DFT results

With DFT (r2SCAN), we obtain for MnMo2O4 (Ima2) a unit cell volume of 309.7 Å³, a number of formula units Z of 4 and a volume per atom of 11.06 Å³. Calculations on Zn4SSeTe2 (Amm2) with SevenNet-l3i5 (machine-learned potential) yield a unit cell volume of 410.2 Å³ and a number of formula units Z of 2. With DFT (r2SCAN), we obtain for YAlC (Cmcm) a unit cell volume (12 atoms) of 196.7 Å³. With DFT (PBE), we obtain for Sr2MnReO6 (I4/mmm) a unit cell volume (Z = 2) of 250.0 Å³. Calculations on Pd5SnAs (P4/mmm) with DFT (r2SCAN) yield a unit cell volume (Z = 1) of 113.7 Å³. With DFT (PBEsol), we obtain for ordered InP0.8Sb0.2 (R3m) a unit cell volume (hexagonal axes, 30 atoms) of 813.5 Å³ and a volume per atom of 27.12 Å³. With DFT (PBEsol), we obtain for ordered Ta0.25Nb0.75C (I4/mmm) a unit cell volume of 175.9 Å³, a number of atoms in the cell of 16 and a volume per atom of 10.99 Å³. With DFT (PBEsol), we obtain for Ge2SiN4 (R3m) a unit cell volume (hexagonal axes) of 394.5 Å³ and a number of atoms in the cell of 42. With DFT (r2SCAN), we obtain for Y4GeN3 (P6_3/mmc) a unit cell volume of 270.2 Å³, a number of atoms in the cell of 16 and a volume per atom of 16.89 Å³. Calculations on CaTiCd4Sb4 (P2/m) with PET-OMat-S (machine-learned potential) yield a unit cell volume of 275.6 Å³ and a number of formula units Z of 1. With DFT (r2SCAN), we obtain for TiRu2Zn (Fm-3m) a unit cell volume (Z = 4) of 221.6 Å³. Calculations on potassium auride (KAu) (Pm-3m) with rev-vdW-DF2 yield a unit cell volume (2 atoms) of 59.98 Å³ and a volume per atom of 29.99 Å³. Calculations on Ca3In2As4 (C2/m) with r2SCAN+D3(BJ) yield a unit cell volume of 491.5 Å³ and a number of atoms in the cell of 18. Calculations on C17H15BrN2O2 (P-1) with r2SCAN+rVV10 yield a unit cell volume (Z = 2) of 743.0 Å³ and a volume per atom of 10.04 Å³. With DFT (r2SCAN), we obtain for Gd16NbSi7O40 (P1) a unit cell volume (64 atoms) of 839.0 Å³. Calculations on D024 HfPd3 (P63/mmc) with r2SCANh yield a unit cell volume (Z = 4) of 251.0 Å³ and a volume per atom of 15.69 Å³. Calculations on BST50 (BaSrTi2O6) (Amm2) with rigid-ion Morse (force field) (remark: doubtful) yield a unit cell volume (20 atoms) of 249.0 Å³. With r2SCAN+rVV10, we obtain for Pb3O2(CO3) (Pnma) a unit cell volume of 1143 Å³ and a number of formula units Z of 8. Calculations on ZrNbN2 (Imma) with PET-MAD-S 1.6 (machine-learned potential) yield a unit cell volume of 367.6 Å³ and a number of formula units Z of 8. With DFT (PBEsol), we obtain for Ta3IrNi3Si5 (R3m) a unit cell volume (hexagonal axes, Z = 3) of 539.2 Å³ and a volume per atom of 14.98 Å³. With DFT (r2SCAN), we obtain for Co18Au20Ge3 (P-3) a unit cell volume (Z = 1) of 597.0 Å³. Calculations on Y2Zr2S7 (Fd-3m) with DFT (PBEsol) yield a unit cell volume (88 atoms) of 2004 Å³. With PET-OMat-S (machine-learned potential), we obtain for Ti2HfN3 (Immm) a unit cell volume (Z = 2) of 124.8 Å³. With r2SCAN+U+rVV10, we obtain for sodium sulfite (Na2SO3) (P-3) a unit cell volume (12 atoms) of 152.6 Å³ and a volume per atom of 12.72 Å³.